First-principles data

compound  symmetry  method  magnetic moment [μB/atom]
Lu2PdPt  Fm-3m, no. 225  r2SCAN meta-GGA  0.00
Cs2Au  I4/mmm, no. 139  r2SCAN meta-GGA  0.00
CePtAl4  Cmcm  r2SCAN meta-GGA  0.00
Rb3Co2H9  C2/m, no. 12  r2SCAN meta-GGA  0.00
LiScRh2  Fm-3m, no. 225  r2SCAN meta-GGA  0.00
Fe2TiSi  P4/mmm, no. 123  r2SCAN meta-GGA  0.00
K3Ba3AsP2  P-62m, no. 189  r2SCAN+rVV10  0.00
ordered BaI1.5Br0.5  C2/m, no. 12  HSE06 hybrid DFT  0.00
EuGe2-type strontium digermanide  -  GGA-PBE  0.00
TaWO5(ClO2)  P-1, no. 2  r2SCAN meta-GGA  0.00
PSBr  Ama2, no. 40  optB86b-vdW  0.00
Ba2PbWO6  R-3, no. 148  HSE06 hybrid DFT  0.00